At the r2SCAN level, ordered Rb1.5K0.5MoO4 (space group P-3m1) shows a mean Bader charge (Rb) of 0.89 e, a mean Bader charge (K) of 0.87 e, a mean Bader charge (Mo) of 2.66 e and a mean Bader charge (O) of -1.11 e.
According to r2SCAN, Cu8Zn3Si (space group P1) has a mean Bader charge (Cu) of -0.08 e, a mean Bader charge (Zn) of 0.22 e and a mean Bader charge (Si) of -0.02 e.
At the r2SCAN level, CaLaMg4Pt2 (space group Amm2) shows a mean Bader charge (Ca) of 1.33 e, a mean Bader charge (La) of 1.22 e, a mean Bader charge (Mg) of 1.05 e and a mean Bader charge (Pt) of -3.38 e.
According to r2SCAN, Mg2RhSi2 (space group C2/m) has a mean Bader charge (Mg) of 1.61 e, a mean Bader charge (Rh) of -1.75 e and a mean Bader charge (Si) of -0.73 e.
At the r2SCAN level, HfPdCu (space group P4/nmm) shows a mean Bader charge (Hf) of 1.68 e, a mean Bader charge (Pd) of -1.04 e and a mean Bader charge (Cu) of -0.64 e.
According to r2SCAN, NbRuAu (space group Cmcm) has a mean Bader charge (Nb) of 1.27 e, a mean Bader charge (Ru) of -0.80 e and a mean Bader charge (Au) of -0.47 e.
At the r2SCAN+rVV10 level, NaLiBrCl (space group P63mc) shows a mean Bader charge (Na) of 0.88 e, a mean Bader charge (Li) of 0.90 e, a mean Bader charge (Br) of -0.89 e and a mean Bader charge (Cl) of -0.88 e.
At the r2SCAN level, NiPd2Cu (space group Fm-3m) shows a mean Bader charge (Ni) of 0.33 e, a mean Bader charge (Pd) of -0.28 e and a mean Bader charge (Cu) of 0.24 e.